Simulation summary

formula & symmetry & functional & result \\
\hline
tetragonal scandium palladium arsenide (ScPd$_5$As) & #123 & r²SCAN+D3(BJ) & cell volume 110.1 Å³; number of formula units Z 1 \\
rhombohedral bismuth & - & optB88-vdW & cell volume (hexagonal axes, 6 atoms) 219.0 Å³ \\
tetragonal NiRh$_3$ intermetallic & #139 & r2SCAN & cell volume (Z = 2) 104.6 Å³ \\
Ca2PdCuAl4 & Amm2 & r2SCAN & cell volume 312.6 Å³; number of formula units Z 2 \\
orthorhombic Fe$_2$CoCu intermetallic & #65 & PBE & cell volume (8 atoms) 92.58 Å³ \\
cubic V$_3$Ru intermetallic & #225 & PET-OMAD-S (machine-learned potential) & cell volume 206.0 Å³; number of atoms in the cell 16; volume per atom 12.87 Å³ \\
rhombohedral lutetium scandium oxide (LuScO$_2$) & #166 & r2SCAN & cell volume (hexagonal axes) 190.3 Å³; number of formula units Z 3 \\
monoclinic Y$_2$H$_2$SeS$_3$ & #6 & HSE06+D3(BJ) & cell volume (8 atoms) 167.3 Å³ \\